DFT results

Fe₆Ge₄Li (space group R3̄m, No. 166) was studied in r²SCAN, where its elastic shear modulus equals 68 GPa and its tensile modulus equals 172 GPa. AuBa₄RhZn₂ (space group P6̄m2, No. 187) was studied in r2SCAN+rVV10, where its interband imaginary permittivity ε″ at 0.5 eV equals 62, its interband imaginary permittivity ε″ at 0.75 eV equals 34, its interband imaginary permittivity ε″ at 1 eV equals 25, its interband imaginary permittivity ε″ at 1.25 eV equals 28, its interband imaginary permittivity ε″ at 1.5 eV equals 15 and its interband imaginary permittivity ε″ at 2 eV equals 9.8. HfNi₉Zn₂ (space group P4/mmm, No. 123) was studied in r²SCAN, where its average atomic basin volume of hafnium from Bader analysis equals 11.7 Å^3, its average atomic basin volume of nickel from Bader analysis equals 11.8 Å^3 and its average atomic basin volume of zinc from Bader analysis equals 10.6 Å^3. FeO₆WZn₂ (space group P1, No. 1) was studied in r2SCAN+U shifted to the HSE06 gap, where its principal refractive index at 589 nm (49° from b) equals 2.37, its refractive index at 589 nm in a direction 21° from the a axis equals 2.52 and its refractive index n for 589 nm light polarised at 43° to the c axis equals 2.59. Within r2SCAN+rVV10, Br₃Ce₄ClO₄ (space group Amm2, No. 38) is found to have an E_above_hull of 4 meV atom⁻¹, an energy of cohesion of 6.16 eV atom⁻¹ and a ρ of 6.17 g/cm3. Within r2SCAN + SOC, MnO₆SnTi (space group P4₂nm, No. 102) is found to have a magnetocrystalline anisotropy energy per unit volume of -0.094 MJ/m³ and an E_MCA of -0.056 meV per magnetic atom. IrRh₅V₂ (space group Amm2, No. 38) was studied in r²SCAN, where its ε′(633 nm) equals 4.1 and its absorptive part ε_2 of the complex permittivity for 633 nm light equals 69. Within r2SCAN+U, ClCrMoO₄ (space group C2/m, No. 12) is found to have a calculated min. direct gap of 2.66 eV. Within MS-B86bl, a (110) slab of Al₅AuRu₄ (space group P4/mmm, No. 123) (film thickness 8.6 Å) is found to have a work function φ of 4.67 eV. Ag₆BiIn (space group P6̄m2, No. 187) was studied in r²SCAN, where its per-atom electron population of the occupied Bi(6s) states equals 1.9, its E_F-referenced center of mass of the occupied Bi 6s partial DOS equals -11.09 eV, its per-atom electron population of the occupied Bi(6p) states equals 3.7 and its E_F-referenced center of mass of the occupied Bi 6p partial DOS equals -3.39 eV. AlMgSc₃ (space group Cmcm, No. 63) was studied in r²SCAN, where its ρλ product along the least favorable axis equals 26.5 ×10⁻¹⁶ Ω m² and its current spin polarization equals -10 %. CuInNiSc (space group F4̄3m, No. 216) was studied in r²SCAN, where its average atomic basin volume of scandium from Bader analysis equals 10.7 Å^3, its average atomic basin volume of nickel from Bader analysis equals 16.8 Å^3, its average atomic basin volume of copper from Bader analysis equals 15.8 Å^3 and its average atomic basin volume of indium from Bader analysis equals 19.1 Å^3. H₂I₄LaPu (space group P6̄m2, No. 187) was studied in r2SCAN+rVV10, where its conduction-band effective mass parallel to the ab plane equals 6.7 m_0. Within r2SCAN+rVV10 with HSE06 band edges, the tetragonal InGaSb₂(100) [zincblende (110)]/cubic Xe(100) heterojunction is found to have a valence band offset (InGaSb₂ relative to Xe) of 3.75 eV and a conduction band offset (InGaSb₂ relative to Xe) of -3.10 eV. Al₁₀LaRu₂ (space group Cmcm, No. 63) was studied in r²SCAN, where its reflectance at a wavelength of 450 nm equals 58 %, its reflectance at a wavelength of 550 nm equals 59 %, its reflectance at a wavelength of 633 nm equals 60 % and its reflectance at a wavelength of 650 nm equals 59 %. Mg3Y2Co2 (space group C2/m) was studied in PBEsol, where its E_f equals -0.11 eV atom⁻¹. Within PBEsol, BaMgMoO₆Sr (space group F4̄3m, No. 216) (under 5 GPa) is found to have an average volume per atom of 12.2 Å^3/atom. Within HSE06, Hf4NiGa (space group I422) (remark: doubtful: the average over energy may be far from the value at the Fermi level itself, and can even change the other way) is found to have a N(E) within ~0.2 eV of E_F of 0.735 states/eV per atom. BaO₄Rb₂Th (space group P2/m, No. 10) was studied in r2SCAN shifted to the HSE06 gap, where its direct absorption edge (α = 1 μm⁻¹) equals 4.53 eV, its calculated absorption onset relative to the band gap equals 0.45 eV, its direct absorption edge (α = 10 μm⁻¹) equals 5.34 eV, its α at 589 nm (direct transitions only) equals 0.00 per μm and its ideal solar cell efficiency for a 0.5 μm thick absorber with direct absorption only equals 0.0 %. CsO₄RbRu (space group P2₁/m, No. 11) was studied in HSE06, where its highest Ru on-site moment magnitude within atom-centered spheres equals 0.83 μB and its highest O on-site moment magnitude within atom-centered spheres equals 0.18 μB. Ni₂PtRu₃ (space group Pmma, No. 51) was studied in rev-vdW-DF2, where its N(E) within ~0.4 eV of E_F equals 1.450 states/eV per atom. Ti2Ru8Zn3InGa2 (space group I4/mmm) was studied in r²SCAN, where its ρ equals 9.985 g/cm3, its average distance from each atom to its closest neighbor equals 2.607 Å, its lattice parameter along the a axis equals 6.075 Å, its unit-cell edge length c equals 12.21 Å and its ⟨d_NN⟩ (Ru site, 14-fold coordination) equals 2.810 Å. Cr₄RhV₅ (space group P4/mmm, No. 123) was studied in r²SCAN, where its interband imaginary permittivity ε″ at 0.5 eV equals 77, its interband imaginary permittivity ε″ at 0.75 eV equals 43, its interband imaginary permittivity ε″ at 1 eV equals 33, its interband imaginary permittivity ε″ at 1.25 eV equals 29, its interband imaginary permittivity ε″ at 1.5 eV equals 26 and its interband imaginary permittivity ε″ at 2 eV equals 28. Within r2SCAN+rVV10, Ba₂Ca₂P₂Se (space group I4/mmm, No. 139) is found to have an E_above_hull of 349 meV atom⁻¹, an energy of cohesion of 3.97 eV atom⁻¹ and a ρ of 3.59 g/cm3. A (001) slab of ClH₂O₂Tm (space group P2₁/m, No. 11) (Cl-terminated, with H beneath) was studied in r2SCAN+rVV10, where its out-of-plane displacement of outer chlorine atoms (positive away from the slab centre) equals -0.06 Å. Within r²SCAN, Ba₂O₃Sr (space group P3̄m1, No. 164) is found to have an E_f of -2.81 eV atom⁻¹. Within r²SCAN, AgBr₃H₄N (space group P4̄m2, No. 115) is found to have an orbital-resolved DOS at E_F for Ag 4d (eV⁻¹ per Ag atom) of 0.34, an orbital-resolved DOS at E_F for N 2p (eV⁻¹ per N atom) of 0.00, an orbital-resolved DOS at E_F for H 1s (eV⁻¹ per H atom) of 0.00 and an orbital-resolved DOS at E_F for Br 4p (eV⁻¹ per Br atom) of 0.31. CdGeLi₂S₃Se (space group Cm, No. 8) was studied in SCAN+rVV10 (remark: doubtful), where its harmonic mean of the directional hole effective masses equals 1.469 m_0. Within r²SCAN, Ca₂Pd₄Si₃ (space group Cmce, No. 64) is found to have an orbital-resolved DOS at E_F for Ca 3d (eV⁻¹ per Ca atom) of 0.33, an orbital-resolved DOS at E_F for Pd 4d (eV⁻¹ per Pd atom) of 0.27 and an orbital-resolved DOS at E_F for Si 3p (eV⁻¹ per Si atom) of 0.49. CuF₁₂K₄Ni₃ (space group Im3̄m, No. 229) was studied in r2SCAN+U, where its J_s equals 0.045 T. Within r2SCAN with HSE06 band edges, a Cl_{S} center in PtS (space group P4₂/mmc, No. 131) (optimal growth conditions for forming the defect) (remark: further charges may be stable) is found to have a defect formation energy at the valence band maximum (q = +1) of 0.66 eV and a defect formation energy at the valence band maximum (q = 0) of 2.29 eV. Within r²SCAN, IrGa (space group P63/mmc) is found to have a ρ of 13.86 g/cm3, an average distance from each atom to its closest neighbor of 2.516 Å, a lattice parameter along the a axis of 3.803 Å, a unit-cell edge length c of 5.009 Å and a ⟨d_NN⟩ (Ga site, 2-fold coordination) of 2.505 Å.